crystal, space group, case, functional, result
PbCdSnS3, P3m1, -0.75% biaxial strain in the (0001) plane, r²SCAN, strain energy E_s 0.850 meV atom⁻¹; mean in-plane stress (negative in compression) -0.754 GPa
Mg₄Si₃GeN₈, P1, -1.2% uniaxial strain along [010], PET-OMAD-S+D3(BJ) (machine-learned potential), strain energy E_s 1.127 meV atom⁻¹; σ_uniaxial (tensile > 0) -2.723 GPa
HfRb₄Se₄, I4̄2m, +1.5% biaxial strain in the (001) plane, MACE-MPA-0 (machine-learned potential), strain energy E_s 1.889 meV atom⁻¹; mean in-plane stress (negative in compression) 0.396 GPa
Mg₄CaSrO₆, C2/m, +1.5% biaxial strain in the (001) plane, rigid-ion Morse (force field), strain energy E_s 3.787 meV atom⁻¹; mean in-plane stress (negative in compression) 3.313 GPa
Co₄Sc₃LaGe₂Si₂, I4mm, -3% biaxial strain in the (001) plane, r²SCAN+SOC, strain energy E_s 19.37 meV atom⁻¹; mean in-plane stress (negative in compression) -6.517 GPa
Sr₂TeBr₂, R3̄m, +0.75% uniaxial strain along [0001], DFT-LDA, strain energy E_s 0.064 meV atom⁻¹; σ_uniaxial (tensile > 0) 0.125 GPa
ordered KSe₀.₅S₀.₅, P6₃mc, +1.5% biaxial strain in the (0001) plane, MACE-MPA-0 (machine-learned potential), strain energy E_s 1.843 meV atom⁻¹; mean in-plane stress (negative in compression) 0.571 GPa
antifluorite magnesium silicide, -, "+2% biaxial strain in the (111) plane, other dimensions held", GGA-PBEsol, strain energy E_s 7.131 meV atom⁻¹; mean in-plane stress (negative in compression) 2.591 GPa